Computed values

compound  space group  theory  asymmetry η of the gradient at Li  quadrupole coupling of ⁷Li [MHz]
hexagonal KLiO  P63/mmc  r²SCAN+rVV10  0.00  0.694